DFT results

Compound & Space group & System & Functional & Remark & Result \\
\hline
Na7Ba14CaN6 & R-3c & - & r²SCAN+rVV10 & - & magnetic moment per atom 0.01 μB/atom \\
Pd$_{5}$Se$_{2}$ & C2/c & - & r2SCAN & - & heat of formation -0.20 eV per atom \\
KNaPo$_{5}$ & Cm & - & r²SCAN+rVV10 & - & distance between nearest polonium atoms 3.06 Å; first-neighbor distance r(Na–Po) 3.46 Å; first-neighbor distance r(K–Po) 3.58 Å \\
CuMn(PO4)2 & P1 & - & r²SCAN+U & - & largest magnetic moment from the spin density integrated over an atomic sphere 2.58 μB \\
CaRh2 & Fd-3m & - & r2SCAN & metallic, and in good metals electrons carry most of the heat & κ$_{el}$ at 300 K from the Wiedemann–Franz relation 9.8 W m-1 K-1; ratio of bulk to shear moduli (K/G) 2.68; longitudinal wave speed c$_{L}$ 5.15 km/s; transverse sound velocity 2.57 km/s; average sound velocity 2.89 km/s; Debye characteristic temperature 330 K; κ$_{min}$ 0.85 W m-1 K-1 \\
YBiIn$_{2}$O$_{6}$ & P-6m2 & 2/2 superlattice & MACE-MPA-0 (machine-learned potential) & - & bulk modulus B$_{0}$ 138 GPa \\
Al$_{5}$As$_{2}$Sb$_{3}$ & Imm2 & - & evGW0@PBEsol & - & calculated energy band gap 1.42 eV \\
VAgAl$_{2}$ & P4/mmm & - & PBEsol & without LO-TO splitting & highest Γ-point phonon frequency 335 1/cm \\
F-43m GaN(100)/I23 Bi$_{12}$GeO$_{20}$(100) & - & - & r²SCAN+rVV10 with HSE06 band edges & - & valence band offset of the film with respect to the substrate 0.40 eV \\
CaMg$_{5}$P$_{4}$ & P-3m1 & - & r2SCAN & - & slope of E$_{g}$ versus pressure -26.5 meV/GPa; calculated band-gap deformation potential dE_g/d ln V 1.67 eV; bulk modulus 63.0 GPa \\
R-3m KErTe$_{2}$(10-14)/P4$_{2}$/mnm GeO$_{2}$(100) & - & - & r²SCAN+rVV10 with HSE06 band edges & 4f levels left out & valence band offset of the film with respect to the substrate 3.47 eV; conduction band offset of the film with respect to the substrate 1.36 eV \\
Mg2VI6 & P-1 & S substituting for I (next to 3 Mg), 1 in 24 & LDA & - & net spin magnetization integrated over the cell 11 μB; maximum local spin moment 2.645 μB \\
amorphous Ca55Al45 & - & - & r2SCAN & a learned potential made the glass; this method failed its lab check & total thermal conductivity κ$_{tot}$ at 100 K 1.34 W m-1 K-1; total thermal conductivity κ$_{tot}$ at 150 K 1.87 W m-1 K-1; total thermal conductivity κ$_{tot}$ at 200 K 2.38 W m-1 K-1; total thermal conductivity κ$_{tot}$ at 250 K 2.87 W m-1 K-1; total thermal conductivity κ$_{tot}$ at 400 K 4.33 W m-1 K-1; total thermal conductivity κ$_{tot}$ at 500 K 5.33 W m-1 K-1 \\
CsRe(PO$_{4}$)$_{2}$ & P-3 & - & r2SCAN & - & mean atomic volume 15.8 Å3/atom \\
AlSiTe$_{3}$ & P-31m & - & HSE06 with spin–orbit coupling & - & Seebeck coefficient S$_{a}$ of the undoped material at 900 K -222 uV/K; S$_{c}$ (undoped, 900 K) -420 uV/K \\
Bi2PtO4 & P4/ncc & - & r2SCAN & - & mean atomic volume 16.1 Å3/atom \\
FeSi-type RuSi & P213 & Si vacancy & r²SCAN with HSE06 band edges & further charges may be stable & zero-phonon line energy E$_{ZPL}$ for capture of a hole by the defect with charge -3 0.47 eV; Franck–Condon shift for hole capture at charge -3 0.02 eV; emission peak energy for radiative hole capture in charge state -3 0.45 eV; emission bandwidth at 300 K for hole capture by a center of charge -3 0.08 eV \\
Cmce LaOS(110) on a P6$_{3}$/mmc MoTe$_{2}$(0001) substrate & - & - & r²SCAN+rVV10 & - & work per unit area to separate the interface into two free surfaces 0.437 J/m2; shortest interatomic distance across the interface 3.21 Å; interfacial dipole -0.551 eV \\
V2WRu5 & Pbam & - & r2SCAN & - & mean net atomic charge of V from Bader analysis 1.20 e; mean net atomic charge of W from Bader analysis 0.83 e; mean net atomic charge of Ru from Bader analysis -0.65 e \\
Mg4Ir3Zn & I4/mmm & - & r2SCAN & - & width of the hyperbolic region 0.00 eV; avg. Im ε$_{inter}$ for λ from 800 to 2500 nm 44 \\
In$_{2}$P$_{2}$S$_{2}$Te$_{5}$Se & P1 & ε_[010] = +0.5%, uniaxial & PBEsol & - & lowest zone-centre optic mode frequency (negative when imaginary) 26.06 1/cm \\
ZrPdAu2 & Pmmn & - & r2SCAN & - & elastic tensor component C$_{44}$ 68.1 GPa; elastic tensor component C$_{55}$ 44.7 GPa; elastic tensor component C$_{66}$ 40.8 GPa \\
ScHfNi2 & Fm-3m & - & r2SCAN & - & number of 3d electrons per scandium atom in filled states 1.9; Sc 3d-band center vs. E$_{F}$ (occupied states) -2.49 eV; number of 5d electrons per hafnium atom in filled states 3.2; Hf 5d-band center vs. E$_{F}$ (occupied states) -2.62 eV; number of 3d electrons per nickel atom in filled states 8.8; Ni 3d-band center vs. E$_{F}$ (occupied states) -2.29 eV \\
SrNiSn3 & Pmn21 & - & r2SCAN & - & reflectivity for light of wavelength 450 nm 57 %; reflectivity for light of wavelength 550 nm 62 %; reflectivity for light of wavelength 633 nm 62 %; reflectivity for light of wavelength 650 nm 61 % \\
Pb2SnSTe2 & P3m1 & +0.8% biaxial strain in the (0001) plane & vdW-DF3-opt2 & - & total energy per atom referenced to zero strain 0.751 meV/atom; average in-plane stress (tensile positive) 0.515 GPa \\
Sr$_{3}$CaNi$_{2}$W$_{2}$O$_{12}$ & P1 & - & r²SCAN+U & - & calculated band gap with SOC 3.46 eV \\
WCrMn & Imma & - & r2SCAN & - & V$_{zz}$ at the W nucleus -4.94 ×10²¹ V/m²; W-site field-gradient asymmetry parameter 0.71; V$_{zz}$ at the Cr nucleus 2.06 ×10²¹ V/m²; Cr-site field-gradient asymmetry parameter 0.82; absolute value of eQV_zz/h at the chromium nucleus 7.48 MHz; highest-frequency Cr NQR line 4.13 MHz \\
MgZn$_{4}$InAlO$_{8}$ & Pm & temperature: 300, carriers: electrons, doping: 19 & r2SCAN & - & longitudinal elastic constant supplied to AMSET 233 GPa \\
Y$_{3}$AlO$_{6}$ & Cmc2$_{1}$ & (010)-oriented surface, outermost layer 2 O, subsurface O, from the bulk band edges & r2SCAN & - & VBM depth below vacuum 7.20 eV \\
HgTl2PbBr4 & C2/m & - & SevenNet-l3i5 (machine-learned potential) & doubtful: it relaxed to a cell whose proportions differ from the given one's by over 8% & heat of formation -0.82 eV per atom \\
amorphous Zn$_{27.6}$W$_{7.6}$Ge$_{4.8}$O$_{60}$ & - & - & r²SCAN+rVV10 & a learned potential made the glass; this method failed its lab check; its conductivities tend to be low & Allen-Feldman thermal conductivity at 100 K 0.383 W m-1 K-1; Allen-Feldman thermal conductivity at 150 K 0.481 W m-1 K-1; Allen-Feldman thermal conductivity at 200 K 0.544 W m-1 K-1; Allen-Feldman thermal conductivity at 250 K 0.586 W m-1 K-1; Allen-Feldman thermal conductivity at 400 K 0.655 W m-1 K-1; Allen-Feldman thermal conductivity at 500 K 0.677 W m-1 K-1 \\
Fe$_{7}$Ni & Cmmm & +1.2% isotropic strain within the (001) plane & EAM (force field) & - & mean atomic volume 11.7 Å3/atom \\